When the yttrium self-interstitial in xenotime YPO4 [I4_1/amd] is calculated with r2SCAN with HSE06 band edges, the charge-state transition level (+3/+1) referenced to the VBM is 4.01 eV, the charge-state transition level (+3/+1) under the CBM is 3.81 eV, the charge-state transition level (+1/-1) referenced to the VBM is 5.28 eV, the charge-state transition level (+1/-1) under the CBM is 2.54 eV and the charge-state transition level (-1/-3) referenced to the VBM is 6.36 eV. When GaAlBP3 [Cm] (in the GaAlBAs3 lattice) is calculated with HSE06, the bulk modulus B is 60 GPa. We ran r2SCAN+U on BiNiO3 [Pnma] and found that its G-modulus is 67 GPa and its Young's modulus of elasticity is 172 GPa. When KCaMnCl6 [C2/c] is calculated with r2SCAN+U+rVV10, the magnetic moment on the manganese atom is 3.79 μ_B. We ran HSE06 on BaRuNiAs2 [I-4m2] and found that its C33 is 110.2 GPa, its C44 is 46.25 GPa, its isotropic Poisson ratio (VRH) is 0.255, its polycrystalline longitudinal elastic wave velocity vl is 4.552 km s⁻¹, its vt (polycrystal) is 2.611 km s⁻¹ and its Debye temperature (elastic) is 316.9 K. We ran r2SCAN on hexagonal perovskite RbMgH3 (300 K) and found that its κL is 6.6 W/m·K, its phonon thermal conductivity of the isotopically pure crystal is 7.0 W/m·K, its lattice thermal conductivity including grain-boundary scattering (100 nm grains) is 3.4 W/m·K, its phonon thermal diffusivity Dph is 4.0 mm²/s, its CV is 1.64 MJ/(m³ K) and its heat-capacity-weighted mean anharmonic linewidth relative to frequency (%) is 2.7. When Ta8Cr [I4/mmm] is calculated with PET-OMat-S (machine-learned potential), the C44 is 35.05 GPa, the isotropic Poisson ratio (VRH) is 0.403, the polycrystalline longitudinal elastic wave velocity vl is 3.943 km s⁻¹, the vt (polycrystal) is 1.588 km s⁻¹ and the Debye temperature (elastic) is 205.9 K. When ordered Hf0.5Zr0.5O2 [P2_1] is calculated with r2SCAN, the rms vibrational amplitude of hafnium along a single axis at T = 298 K is 0.053 Å, the rms vibrational amplitude of zirconium along a single axis at T = 298 K is 0.054 Å and the rms vibrational amplitude of oxygen along a single axis at T = 298 K is 0.069 Å.